Simulation summary

Na2FeTcF8 (space group Cmmm, no. 65) was studied in r²SCAN+U, where its magnetic moment equals 0.08 μ_B/atom.
Y2Pd6Sn (space group P-3m1, no. 164) was studied in r2SCAN, where its B0 equals 127 GPa.